[r²SCAN+rVV10] InHg2RbTe4 in I222, No. 23: E above hull = 24 meV/atom, cohesive energy (E_coh) = 2.38 eV/atom, density = 6.14 g/cc, ΔE_f with SOC = -0.507 eV/atom
[r²SCAN+rVV10] KMnNpSe3 in P21/m: E above hull = 19 meV/atom, cohesive energy (E_coh) = 4.40 eV/atom, density = 5.34 g/cc
[r²SCAN] Sc2Pd2O7 in Fd-3m, No. 227: E above hull = 0.0 meV/atom, cohesive energy (E_coh) = 5.34 eV/atom, density = 5.84 g/cc
[r²SCAN+rVV10] ZnIn2Se4 in R3m: E above hull = 66 meV/atom, cohesive energy (E_coh) = 3.21 eV/atom, density = 5.55 g/cc; vs experiment: ZnIn2Se4 (defect chalcopyrite, I-4): density = 5.44 g/cm³
[r²SCAN] Ba2CmRuO6 in Fm-3m, No. 225: E above hull = 0.0 meV/atom, cohesive energy (E_coh) = 5.76 eV/atom, density = 7.91 g/cc, total moment μ_tot = 4 μB per formula unit, ΔE_f with SOC = -2.646 eV/atom
[r²SCAN+U] double perovskite MnSr2TeO6 in P2_1/c, No. 14: E above hull = 0.0 meV/atom, density = 5.78 g/cc, ΔE_f with SOC = -2.412 eV/atom
[r²SCAN+U] MoV2HfO6 in R3, No. 146: E above hull = 65 meV/atom, density = 6.88 g/cc, ΔE_f with SOC = -2.683 eV/atom
[r²SCAN+U] Li4Ni7O14 in P-1: E above hull = 39 meV/atom, density = 4.76 g/cc
[r²SCAN] SrTe2O5 in P2_1/c, No. 14: E above hull = 0.0 meV/atom, cohesive energy (E_coh) = 4.31 eV/atom, density = 4.66 g/cc, ΔE_f with SOC = -1.734 eV/atom
[r²SCAN] Sn3Co2S3 in R-3, No. 148: E above hull = 0.0 meV/atom, cohesive energy (E_coh) = 3.91 eV/atom, density = 6.29 g/cc, ΔE_f with SOC = -0.399 eV/atom
[r²SCAN] RuMgTlF6 in Cm, No. 8: E above hull = 41 meV/atom, cohesive energy (E_coh) = 4.26 eV/atom, density = 5.28 g/cc, ΔE_f with SOC = -2.527 eV/atom
[r²SCAN+rVV10] ScLaBa3S6 in R-3c, No. 167: E above hull = 0.0 meV/atom, cohesive energy (E_coh) = 5.54 eV/atom, density = 4.37 g/cc